DFT results

| Formula | Symmetry | Functional | Remark | Result |
|---|---|---|---|---|
| Mn3Fe6Si2Ge | Immm, No. 71 | DFT-PBEsol | another spin order may be lower | total spin moment 9.00 μB per formula unit |
| CeSbTe | P4/nmm, No. 129 | r2SCAN+rVV10 | - | total spin moment per formula unit 0.00 μB |
| Mn4Fe3Al | Immm, No. 71 | DFT-r2SCAN | doubtful: it relaxed to a cell whose proportions differ from the given one's by over 8%; other calculations of this phase find no net moment | total magnetic moment 22.19 μB/formula unit |
| Ca2Be3O5 | P-421m | DFT-r2SCAN | - | magnetic moment 0.00 μB per formula unit |